Calculated properties

compound; space group; case; theory; remark; result
MnNd4OSe6; P63mc, #186; -; r²SCAN; -; "absolute value of eQV_zz/h at the oxygen nucleus 0.640 MHz; highest ν_NQR(O) 0.192 MHz"
In2IrLa; Cmcm, #63; -; r²SCAN; -; "imaginary part of the interband dielectric function at 3 eV 19; imaginary part of the interband dielectric function at 5 eV 9.2"
NaTlMnBr4; P21/m; -; r²SCAN+U+rVV10; -; "formation energy relative to the convex hull 74 meV/atom; volumetric mass density 4.62 g/cm3; DFT+SOC formation energy -1.240 eV per atom"
Zn8S3Se3Te2; P3m1; neutral Se-on-Te antisite (site 1 of 2), 48-atom cell; RS-DDH; -; "calculated largest spacing between adjacent energy levels near the Fermi level 1.358 eV; calculated E_gap (HOMO-LUMO) 1.358 eV"
Cl3KMg; P4/mbm, #127; -; r²SCAN shifted to the HSE06 gap; -; "long-wavelength refractive index 1.67; high-frequency dielectric constant ε∞ 2.78; optical constant n at 589 nm 1.69; birefringence Δn at long wavelengths 0.003; birefringence at 589 nm 0.003; Abbe number (νd) 50"
Ba2IrPd3Sb4; P-4m2, #115; -; r²SCAN; -; "electric field gradient Vzz at Ba -1.15 ×10²¹ V/m²; Ba quadrupolar asymmetry parameter ηQ 0.82; absolute value of eQV_zz/h at the barium nucleus 6.54 MHz; highest ν_NQR(Ba) 3.62 MHz"
InO6Ra2Sb; Fm-3m, #225; -; r²SCAN shifted to the HSE06 gap; -; "long-wavelength refractive index 2.04; high-frequency dielectric constant ε∞ 4.16; optical constant n at 589 nm 2.12; optical absorption edge at 1 μm⁻¹ (direct transitions only) 2.51 eV; calculated absorption onset energy minus bandgap 0.33 eV; optical absorption edge at 10 μm⁻¹ (direct transitions only) 5.37 eV"
α-B4Na2O7; -; -; HSE06; -; calculated direct band gap 6.42 eV
Ti3Co2Pd; P4/mmm; -; r²SCAN; -; "ε1 at 633 nm 4.9; Im(ε) at 633 nm 16"
Cd5RuZn; Immm, #71; -; LDA; -; DOS near EF (about ±0.4 eV) 0.409 states/eV per atom
Mg2Hf2Ti; I4/mmm; -; r²SCAN; metallic, and in good metals electrons carry most of the heat; "B/G ratio 1.55; longitudinal sound velocity vL 4.32 km/s; S-wave velocity VS 2.55 km/s; vm 2.82 km/s; Debye characteristic temperature 303 K; κL,min 0.68 W/m·K"
B7ReTb3; Cmcm, #63; -; anisotropic Eliashberg theory in PBEsol; -; critical temperature within the anisotropic Migdal–Eliashberg formalism 3.9 K
NaBO2; R-3c; temperature: 300; r²SCAN; -; r2SCAN BTE lattice thermal conductivity along c at 300 K 1.15 W/m·K
Hf4Zn; I4/mmm, #139; -; r²SCAN; -; "electric field gradient Vzz at Zn -1.29 ×10²¹ V/m²; Zn quadrupolar asymmetry parameter ηQ 0.00; absolute value of eQV_zz/h at the zinc nucleus 3.80 MHz; highest ν_NQR(Zn) 1.14 MHz"
fergusonite LaNbO4; C2/c; interstitial La; r²SCAN with HSE06 band edges; -; "ZPL position for hole capture by a center of charge +2 3.52 eV; Franck-Condon shift dFC for capture of a hole by a center of charge +2 1.10 eV; mean phonon energy ħω for hole capture at q = +2 59 meV; lower bound to the Huang-Rhys S factor for hole capture at a centre in charge state +2 18.6; crossing-point barrier for nonradiative multiphonon hole capture by the center in charge state +2 1.33 eV; PL band maximum ħω_max for radiative capture of a VBM hole in charge state +2 2.42 eV"
CdSe2Zn; P3m1, #156; Al_Zn; r²SCAN+rVV10 with HSE06 band edges; -; "trap level Et − Ev (0/+) 1.74 eV; trap depth Ec − Et (0/+) 0.02 eV"
CoCrTe6; R-3; -; r²SCAN; -; ρλ product along the least favorable axis 44.9 ×10⁻¹⁶ Ω m²
La4P3; R-3m, #166; -; r²SCAN+rVV10; -; "reflectance at a wavelength of 450 nm 33 %; reflectance at a wavelength of 550 nm 30 %; reflectance at a wavelength of 633 nm 26 %; reflectance at a wavelength of 650 nm 25 %"
PtGe2; P21/c; -; r²SCAN; -; ρλ product along the least favorable axis 17.9 ×10⁻¹⁶ Ω m²
CoGeIn2O6; R3, #146; temperature: 300 K; r²SCAN+U; -; "cubic anharmonic force as a percentage of the harmonic force at classical thermal displacements 14; percent of heat-carrying phonon scattering due to four-phonon processes 4; percentage contribution of tunneling to thermal conductivity 3"
C2ClN2NiRb; I4/mmm, #139; -; r²SCAN; -; "mean atoms-in-molecules (AIM) basin volume for Rb 31.1 Å^3; mean atoms-in-molecules (AIM) basin volume for Ni 9.7 Å^3; mean atoms-in-molecules (AIM) basin volume for C 11.2 Å^3; mean atoms-in-molecules (AIM) basin volume for N 19.6 Å^3; mean atoms-in-molecules (AIM) basin volume for Cl 33.3 Å^3"
Ge2PdPtSr; P4/nmm, #129; -; r²SCAN; -; "nearest-neighbour Pt–Ge distance 2.52 Å; nearest-neighbour Pd–Ge distance 2.54 Å; nearest-neighbour Sr–Ge distance 3.31 Å"
Pb2PdSn3O12; Cmmm; -; r²SCAN+rVV10; -; "shear modulus μ 73 GPa; E-modulus 195 GPa"
Ni2Cu3; Immm; -; r²SCAN; -; total magnetic moment per atom 0.2 μB/atom